Simulation summary

* YCo₃Cu₂ [P6/mmm]: r2SCAN meta-GGA colour parameter L* 81, color coordinate a* 0.00, CIELAB b* 2, CIELAB chroma C* 2
* Au5Al2Sn2 [P-1]: r2SCAN meta-GGA colour parameter L* 87, color coordinate a* 0.00, CIELAB b* 2, CIELAB chroma C* 2
* Sc2Zn2Al [Immm]: r2SCAN meta-GGA colour parameter L* 78, color coordinate a* 1, CIELAB b* 10, CIELAB chroma C* 10
* AgAu6Ge [P4/mmm]: r2SCAN meta-GGA colour parameter L* 84, color coordinate a* 4, CIELAB b* 7, CIELAB chroma C* 8
* YScAg₆ [C2/m]: r2SCAN meta-GGA colour parameter L* 76, color coordinate a* 3, CIELAB b* 8, CIELAB chroma C* 9
* Co5Ir [Cmmm]: r2SCAN meta-GGA colour parameter L* 84, color coordinate a* -1, CIELAB b* 5, CIELAB chroma C* 5
* CaAgAl4 [C2/m]: r2SCAN meta-GGA colour parameter L* 86, color coordinate a* 0.00, CIELAB b* 0.00, CIELAB chroma C* 0.00
* Ag₂Au₄In [I4/mmm]: r2SCAN meta-GGA colour parameter L* 92, color coordinate a* -4, CIELAB b* 15, CIELAB chroma C* 15
* Ca₂Ni₃Sn [R3̄m]: r2SCAN meta-GGA colour parameter L* 77, color coordinate a* 1, CIELAB b* 13, CIELAB chroma C* 13
* Ag₄AuBi [Pmma]: r2SCAN meta-GGA colour parameter L* 87, color coordinate a* 0.00, CIELAB b* 1, CIELAB chroma C* 1
* Sr₂Mg₂Al₁₅ [R3̄m]: r2SCAN meta-GGA colour parameter L* 91, color coordinate a* 0.00, CIELAB b* -1, CIELAB chroma C* 1
* SrBi₂ [P2₁/m]: r²SCAN+rVV10 colour parameter L* 79, color coordinate a* 2, CIELAB b* 0.00, CIELAB chroma C* 2
* ZnAl5 [Amm2]: r2SCAN meta-GGA colour parameter L* 97, color coordinate a* 0.00, CIELAB b* 0.00, CIELAB chroma C* 0.00
* Sc₃Zr₃RhTe₂ [P6̄2m]: r2SCAN meta-GGA colour parameter L* 76, color coordinate a* 1, CIELAB b* 8, CIELAB chroma C* 8
* HfVPt₆ [P4/mmm]: r2SCAN meta-GGA colour parameter L* 81, color coordinate a* -1, CIELAB b* -1, CIELAB chroma C* 1
* Co₂CuSi₂ [P4/mbm]: r2SCAN meta-GGA colour parameter L* 74, color coordinate a* -1, CIELAB b* 4, CIELAB chroma C* 4
* CaAgIn₅ [P4/mmm]: r2SCAN meta-GGA colour parameter L* 90, color coordinate a* 0.00, CIELAB b* 4, CIELAB chroma C* 4
* Ag₆Au₂Sb [Immm]: r2SCAN meta-GGA colour parameter L* 88, color coordinate a* 2, CIELAB b* 6, CIELAB chroma C* 6
* Zr5MnRu4 [P4/mmm]: r2SCAN meta-GGA colour parameter L* 77, color coordinate a* 0.00, CIELAB b* 4, CIELAB chroma C* 4
* CaZr₄Ir₅ [P4/mmm]: r2SCAN meta-GGA colour parameter L* 70, color coordinate a* 9, CIELAB b* 4, CIELAB chroma C* 9
* Ti₃InGa₂ [P4/mmm]: r2SCAN meta-GGA colour parameter L* 75, color coordinate a* 0.00, CIELAB b* 2, CIELAB chroma C* 2
* PdInTe₄ [C2/m]: r²SCAN+rVV10 colour parameter L* 84, color coordinate a* 2, CIELAB b* 4, CIELAB chroma C* 5
* HfRhAl [Pnma]: r2SCAN meta-GGA colour parameter L* 77, color coordinate a* 1, CIELAB b* 2, CIELAB chroma C* 2
* Y₂Ir₄InSi₃ [P4̄m2]: r2SCAN meta-GGA colour parameter L* 76, color coordinate a* 0.00, CIELAB b* 1, CIELAB chroma C* 1
* Ta8B11 [Imm2]: r2SCAN meta-GGA colour parameter L* 77, color coordinate a* 0.00, CIELAB b* 2, CIELAB chroma C* 2
* TiAuIn [P63/mmc]: r2SCAN meta-GGA colour parameter L* 76, color coordinate a* 0.00, CIELAB b* 4, CIELAB chroma C* 4
* Ag2AuAsSe4 [I-4]: r²SCAN+rVV10 colour parameter L* 64, color coordinate a* -3, CIELAB b* -7, CIELAB chroma C* 7
* AlW₄S₈ [F4̄3m]: r2SCAN meta-GGA colour parameter L* 67, color coordinate a* -2, CIELAB b* -2, CIELAB chroma C* 3
* Ca₂PdCu₄As₃ [P4̄m2]: r2SCAN meta-GGA colour parameter L* 75, color coordinate a* -2, CIELAB b* 11, CIELAB chroma C* 11
* MgPd₂In₃ [Cmcm]: r2SCAN meta-GGA colour parameter L* 85, color coordinate a* 0.00, CIELAB b* 1, CIELAB chroma C* 1
* Sr₂IrPt₃Ge₄ [P4̄m2]: r2SCAN meta-GGA colour parameter L* 81, color coordinate a* -4, CIELAB b* 13, CIELAB chroma C* 14
* half-Heusler MnPtSb: r2SCAN meta-GGA colour parameter L* 64, color coordinate a* -5, CIELAB b* -8, CIELAB chroma C* 10